DFT results

r2SCAN with the gap of HSE06, with independent particles gives GaAl(BO3)2 [P2/c] a largest principal static electronic refractive index n(0) of 1.78 and a single-oscillator energy E0 of 13.8 eV. HSEsol+SOC predicts that HfPt2Zn [P4/mmm] has a density of states within about 0.2 eV of the Fermi energy of 0.293 states/eV per atom. r2SCAN+rVV10 gives Na3Tl3HgBr8 [R-3m] an in-plane (ab) electron effective mass of 0.69 mₑ and a c-axis electron effective mass of 1.3 mₑ. r2SCAN+U predicts that Ag2FeF8 [P-3m1] has an avg. Bader charge (Ag) of 1.35 e, an avg. Bader charge (Fe) of 2.22 e and an avg. Bader charge (F) of -0.62 e.